First-principles data

We ran HSE06 on the Sc self-interstitial in delafossite AgScO2 (R-3m, no. 166) (remark: further charges may be stable) and found that its transition level above valence band (0/-1) is 2.91 eV, its transition level below conduction band (0/-1) is 0.60 eV, its transition level above valence band (-1/-3) is 3.39 eV and its transition level below conduction band (-1/-3) is 0.13 eV. We ran r2SCAN with HSE06 band edges on a Cl substitutional on O in H-LaBO3 (P21/m, no. 11) (reduced coordinates (0.83, 0.25, 0.88), position 2e) and found that its transition level above valence band (+1/0) is 4.39 eV, its transition level below conduction band (+1/0) is 1.86 eV, its transition level above valence band (0/-1) is 4.56 eV and its transition level below conduction band (0/-1) is 1.69 eV. We ran HSE06 on an In substitutional on Cd in MgCd2S3 (Imm2, no. 44) (remark: further charges may be stable) and found that its transition level above valence band (+1/0) is 2.73 eV and its transition level below conduction band (+1/0) is 0.05 eV. When the Sr self-interstitial in Sr4As2O (I4/mmm, no. 139) is calculated with HSE06 (remark: further charges may be stable), the transition level above valence band (+2/+1) is 1.81 eV, the transition level below conduction band (+2/+1) is 0.02 eV, the transition level above valence band (+1/0) is 1.83 eV and the transition level below conduction band (+1/0) is 0.00 eV. When interstitial Mo in 3R-MoS2 (R3m) is calculated with DD-RSH-CAM, the transition level above valence band (+2/+1) is 0.46 eV, the transition level below conduction band (+2/+1) is 0.88 eV, the transition level above valence band (+1/0) is 1.19 eV and the transition level below conduction band (+1/0) is 0.15 eV. We ran r2SCAN on a C substitutional on O neighboring a Cl substitutional on O in monoclinic Ga2O3 (remark: C_O–Cl_O(+5) may not be converged; the host may rearrange around C_O–Cl_O(+5)) and found that its transition level above valence band (+5/+1) is 1.05 eV. When interstitial Cu in Te (R-3, no. 148) is calculated with r2SCAN+rVV10 with HSE06 band edges (remark: further charges may be stable), the transition level above valence band (+1/-1) is 0.50 eV and the transition level below conduction band (+1/-1) is 0.39 eV. We ran HSE06 on a Ca substitutional on Y neighboring a Si substitutional on Y in bixbyite Y2O3 and found that its transition level above valence band (+1/0) is 1.06 eV, its transition level below conduction band (+1/0) is 4.60 eV, its transition level above valence band (0/-2) is 4.98 eV and its transition level below conduction band (0/-2) is 0.68 eV.